Computed values

vdW-DF-cx gives BaNiSn<sub>3</sub> [I4mm, no. 107] a volume of 25.0 Å³ per atom.
r2SCAN+rVV10 with HSE06 band edges predicts that a film of Hf<sub>3</sub>Ge<sub>2</sub>(100) [P4/mbm] on Mg<sub>2</sub>PN<sub>3</sub>(100) [Cmc2<sub>1</sub>] (remark: this method failed a lab check: a barrier's change between two metals on one substrate) has an electron barrier of 2.95 eV and a hole barrier of 2.20 eV.
HSE06 + SOC gives holes in BaCaTa<sub>2</sub>O<sub>7</sub> [Immm, no. 71] a Seebeck coefficient at 600 K (doping 1e+18 per cm³) of 696 μV/K, a Seebeck coefficient at 600 K (doping 1e+19 per cm³) of 498 μV/K, a Seebeck coefficient at 600 K (doping 1e+20 per cm³) of 299 μV/K and a Seebeck coefficient at 600 K (doping 1e+21 per cm³) of 100 μV/K.
r2SCAN gives HfPdCu [I4mm] a shear modulus of 63.4 GPa, a Young's modulus of 168 GPa, a Poisson ratio of 0.33, a density of 12.1 g/cm³, a hydrostatic bulk modulus of 163 GPa and a universal anisotropy index of 1.3.
r2SCAN+rVV10 gives W(110) [Pm-3n] grown on AlInP<sub>2</sub>(100) [P-4m2] [zincblende (110)] a shortest distance across of 2.40 Å and an interface dipole of -0.48 eV.
r2SCAN predicts that TaNb<sub>8</sub> [I4/mmm, no. 139] has a states at the Fermi level per eV per atom of its element (Ta 5d) of 1.18 and a states at the Fermi level per eV per atom of its element (Nb 4d) of 1.19.
r2SCAN predicts that Mn<sub>2</sub>Pd<sub>9</sub>Cu [P4/mmm, no. 123] has a bulk modulus of 167 GPa.
r2SCAN predicts that FeCoNi<sub>3</sub> [Cmcm, no. 63] has a bulk modulus of 212 GPa.
PBEsol gives Ti<sub>3</sub>Mo<sub>5</sub> [Cmmm, no. 65] an elastic Debye temperature of 301.1 K.
r2SCAN with HSE06 band edges gives Mg on the Y site in y-yttrium disilicate (remark: further charges may be stable) a zero phonon line (electron capture at charge 0) of 5.23 eV, a relaxation energy (electron capture at charge 0) of 1.46 eV, a mean phonon energy (electron capture at charge 0) of 65 meV, a lower bound on the Huang Rhys factor (electron capture at charge 0) of 22.5, a classical barrier to nonradiative capture (electron capture at charge 0) of 2.42 eV and an emission peak if radiative (electron capture at charge 0) of 3.76 eV.
strained cells' stresses (r2SCAN) predicts that La<sub>4</sub>Bi<sub>2</sub>O<sub>9</sub> [P1, no. 1] has a longitudinal modulus, as AMSET was given it of 89 GPa.
r2SCAN predicts that Rb2Pt3ZrS6 [Fmmm] has a computed band gap of 1.20 eV.
r2SCAN gives corundum-type thallium(III) oxide a permittivity at 633 nm (ε1) of 6.1 and a permittivity at 633 nm (ε2) of 3.0.
r2SCAN+U+rVV10 gives RbPbMnCl<sub>5</sub> [C2/c, no. 15] an electrons per atom (filled shells, Rb 4p) of 6.0, a band centre from the valence band top (filled shells, Rb 4p) of -9.24 eV, an electrons per atom (filled shells, Pb 6s) of 2.0, a band centre from the valence band top (filled shells, Pb 6s) of -5.95 eV, an electrons per atom (filled shells, Pb 6p) of 1.2 and an electrons per atom (filled shells, Mn 3d) of 5.2.
r2SCAN+rVV10 gives TiN(100) [Fm-3m] grown on BN(0001) [P6<sub>3</sub>/mmc] (remark: this method failed a lab check: work of separation) a work of separation of 0.470 J/m².
r2SCAN + SOC gives electrons in anatase-type tantalum oxynitride a highest power factor over relaxation time (300 K) of 4.3 ×10¹⁰ W/(m K² s), a highest power factor over relaxation time (600 K) of 12 ×10¹⁰ W/(m K² s) and a highest power factor over relaxation time (900 K) of 20 ×10¹⁰ W/(m K² s).
PBEsol gives NbPd [Pmma] (on the lattice of VPd) a lowest optical phonon at the zone centre (negative if imaginary) of 111.1 cm⁻¹.
r2SCAN predicts that Ra(BF<sub>4</sub>)Cl [Pmn2<sub>1</sub>, no. 31] has a distance to the next valence band of 0.00 eV.
SevenNet-l3i5 (machine-learned potential) predicts that Al5Ga2P6As [R3m] has a bulk modulus of 80 GPa.
PET-OMat-S (machine-learned potential) gives Ti<sub>6</sub>NbMoGe<sub>4</sub> [C2/m, no. 12] a formation energy of -0.50 eV per atom.
HSE06 + SOC gives holes in MgMo<sub>3</sub>S<sub>4</sub> [P-1, no. 2] a Seebeck coefficient at 600 K (doping 1e+18 per cm³) of 720 μV/K, a Seebeck coefficient at 600 K (doping 1e+19 per cm³) of 522 μV/K, a Seebeck coefficient at 600 K (doping 1e+20 per cm³) of 326 μV/K and a Seebeck coefficient at 600 K (doping 1e+21 per cm³) of 141 μV/K.
r2SCAN gives TiAl3-type Pd<sub>3</sub>In (remark: without LO-TO splitting) a highest zone-center phonon of 199 cm⁻¹.
r2SCAN gives RhPd<sub>3</sub>Pt<sub>2</sub> [P4/mmm, no. 123] a bulk modulus of 212 GPa.
r2SCAN+rVV10 with HSE06 band edges gives a Sc-site vacancy in spinel CdSc<sub>2</sub>Se<sub>4</sub> (remark: further charges may be stable) a unpaired electrons (charge +2) of 1, a unpaired electrons (charge +1) of 0.00, a unpaired electrons (charge -2) of 1 and a unpaired electrons (charge -3) of 0.00.